formula	space group	case	theory	remark	result
amorphous In43Al28Sn21Zn8 oxide	-	-	r2SCAN with HSE06's shift	a learned potential made the glass	refractive index at 633 nm 1.976
CaLaRhCu	Amm2	-	r2SCAN	-	colour CIELAB (L*) 78; colour CIELAB (a*) 2; colour CIELAB (b*) 8; colour CIELAB (C*) 8
Ca1.875Sr1.125SiO	Pnma	configurationally random alloy	HSE06	The cell didn't keep the structure that is given, since the atoms of one kind of site moved 0.30 Å together, so its values are those of a distorted form	calculated band gap 0.58 eV
Nb11Mo	Cmmm	(010) surface, 6.9 Å thick layer	r2SCAN+D3(BJ)-ATM	-	density of states within about 0.2 eV of the Fermi level 1.238 states/eV per atom
LaNiRh2	R-3m	-	r2SCAN	-	permittivity at 633 nm (ε1) -8.6; permittivity at 633 nm (ε2) 26
Zr4GaN2	Cmcm	-	r2SCAN	-	superconducting temperature at other mu star (0.10) 0.35 K; superconducting temperature at other mu star (0.16) 0.00 K
K2PbCr2O8	R-3m	-	r2SCAN	has imaginary modes	most imaginary phonon frequency -47 cm-1; highest phonon frequency 994 cm-1; highest longitudinal phonon frequency at gamma 994 cm-1
Zn3S2Se	Imm2	-	Stillinger-Weber (force field)	-	volume 21.0 Å³/atom
spinel Tm2MgSe4	-	temperature: 600 K	r2SCAN+rVV10	-	frequency below which heat is carried in 100 nm grains (50%) 40 cm-1; frequency below which heat is carried in 100 nm grains (90%) 106 cm-1
AgV2F11	I4/mcm	-	r2SCAN	-	nearest neighbours (V–F) 1.70 Å; nearest neighbours (Ag–F) 2.56 Å
Cu2InSbO6	R3	-	TASK	-	magnetic moment 0.20 μB/atom
potassium tetrafluoroiodate(III)	I4/mcm	-	r2SCAN	-	energy above hull 0.0 meV/atom; cohesive energy 2.98 eV/atom; density 3.52 g/cm³; formation energy with spin-orbit coupling -2.045 eV/atom
Mg2Ag9In	P4/mmm	-	r2SCAN	-	plasma frequency 7.36 eV; rms Fermi velocity 11.7 ×10⁵ m/s; resistivity times mean free path 11.1 ×10⁻¹⁶ Ω m²; lowest plasma frequency 6.59 eV; highest plasma frequency 7.72 eV; resistivity times mean free path along best axis 10.2 ×10⁻¹⁶ Ω m²
Ca2CuAl3	P63/mmc	-	r2SCAN	-	resistivity rise at 300 K 0.38 % per K; resistivity at 77 K 2.5 μΩ cm; resistivity of 8nm wire along best of three axes at 300 K 37 μΩ cm; current weighted mean free path at 300 K 11 nm; Drude lifetime at 300 K 17 fs; electronic thermal conductivity by Wiedemann Franz at 300 K 33 W/(m K)
Sc4SiTe3	P2/c	(10-1) surface, Sc-terminated, with Sc2SiTe3 beneath	r2SCAN	-	work function 3.53 eV
BiPO4(0001)/Sb2TeSe2(0001) heterojunction	-	-	r2SCAN+rVV10 with HSE06 band edges	-	valence offset (film less substrate) -2.54 eV
Ba2GaNbO6	Fm-3m	Ba vacancy	r2SCAN with HSE06 band edges	-	emission width at 300 K (electron capture at charge -1) 0.59 eV
ZnMnSnO4	P4_122	-	r2SCAN+U	-	mean Bader basin volume (Zn) 8.9 Å³; mean Bader basin volume (Mn) 12.5 Å³; mean Bader basin volume (Sn) 9.9 Å³; mean Bader basin volume (O) 13.3 Å³
Ca3MoO6	P2_1/c	Vac_O⁰, 4e site (0.17, 0.18, 0.45), under O-rich conditions	r2SCAN	-	unrelaxed formation energy 6.44 eV
I4/mmm Ca4P2O(001) on F-43m InSb(110)	-	-	r2SCAN+rVV10	-	work of separation 0.62 J/m²; shortest distance across 2.65 Å; interface dipole -1.29 eV
CsRbCa2As2	P4mm	-	PBEsol	-	formation energy -0.87 eV/atom
ordered CdSe0.5S0.5	P-4m2	-	r2SCAN	signs depend on the cell's orientation	second-harmonic coefficient (d31) 22.3 pm/V
CaPt2Zn	R-3m	-	r2SCAN	-	plasma frequency 3.47 eV; rms Fermi velocity 5.01 ×10⁵ m/s; resistivity times mean free path 21.6 ×10⁻¹⁶ Ω m²; lowest plasma frequency 3.17 eV; highest plasma frequency 4.00 eV; resistivity times mean free path along best axis 16.6 ×10⁻¹⁶ Ω m²
Zn0.25Ni0.75TiO3	R-3	configurationally random alloy	r2SCAN+U	-	density 5.10 g/cm³; volume above Vegard's law 0.0 %
LaPaN2Te	I4mm	-	r2SCAN	-	bulk modulus 86 GPa
TiPt4Al3	Pmma	-	r2SCAN	-	mean Bader charge (Ti) 1.56 e; mean Bader charge (Pt) -1.91 e; mean Bader charge (Al) 2.03 e
Ga2Sn2Bi	P4/mbm	-	r2SCAN+rVV10	-	volume 24.6 Å³/atom
MnRhPd14	Amm2	-	r2SCAN	-	magnetisation 0.53 T; spin polarisation at Fermi level -65 %
SrMg6Al2	P4/mmm	+1.5% isotropic strain within the (001) plane	r2SCAN	-	lattice constant a 4.681 Å; lattice constant c 10.01 Å; density 2.176 g/cm³; mean distance to the nearest neighbour 2.933 Å; shortest distance from Sr to its first shell of neighbours 3.558 Å; longest distance from Sr to its first shell of neighbours 3.723 Å
V2MoIr9	P4/mmm	-	HSEsol	-	density of states within about 0.4 eV of the Fermi level 0.449 states/eV per atom
CaWSbO6	C2/c	-	r2SCAN+U	-	field gradient Vzz (Ca) 1.26 ×10²¹ V/m²; field gradient's asymmetry (Ca) 0.75; quadrupole coupling size (Ca) 1.25 MHz; highest NQR line (Ca) 0.251 MHz; field gradient Vzz (W) 17.1 ×10²¹ V/m²; field gradient's asymmetry (W) 0.22
Sn2PtSe6	P-31m	+0.75% isotropic strain within the (0001) plane	r2SCAN+rVV10	-	lowest optical phonon at the zone centre (negative if imaginary) 56.41 cm⁻¹